Calculated properties

| crystal | symmetry | method | result |
|---|---|---|---|
| Hf3NiAs7 | Pnma, orthorhombic | r2SCAN | cell volume V 789.4 Å³; number of formula units Z 4 |
| Cs2AlPu3O12 | C2/m | r2SCAN+U | cell volume V (36 atoms) 601.2 Å³ |